DFT results

Cu3Te2O6Br2 (space group C2/m)
functional: DFT-r2SCAN
Néel temperature: 77 K
molecular-field ordering temperature: 228 K
Weiss constant θ: -195 K
maximum magnon velocity: 28 km/s
lowest magnon propagation speed: 5.1 km/s